Zr2Nb2CN3 [R3m, rhombohedral]; r²SCAN; volume of the conventional unit cell (hexagonal axes) 277.4 Å³; number of formula units Z 3
PbGe15 (lead germanide) [P3m1, trigonal]; PET-OMat-S (machine-learned potential); volume of the conventional unit cell 401.2 Å³; number of formula units Z 1; volume per atom 25.08 Å³
wurtzite cadmium(II) telluride [P6_3mc, hexagonal]; PET-OMat-S (machine-learned potential); volume of the conventional unit cell (Z = 2) 145.5 Å³; volume per atom 36.37 Å³
Rb2CeSnTe4 (rubidium cerium tin telluride) [P2/m, monoclinic]; r²SCAN+rVV10; volume of the conventional unit cell 305.8 Å³; number of atoms in the cell 8